First-principles data

Compound, Space group, Method, Total magnetic moment [μB/formula unit]
CsThPaSe5, Amm2, r²SCAN+rVV10, 0.00